First-principles data

1. Hf-Mn-Pt compound Hf₃Mn₂Pt (space group P4/mmm): DFT (r2SCAN) ε_2 at 3 eV excluding the intraband (Drude) term 22, ε_2 at 5 eV excluding the intraband (Drude) term 8.8
2. Rb2NiSb2, (100) film, about 7 Å thick (on the ordered crystal's own axes), with As for the outermost Sb: hybrid DFT (HSE06) valence band maximum below the vacuum level 2.45 eV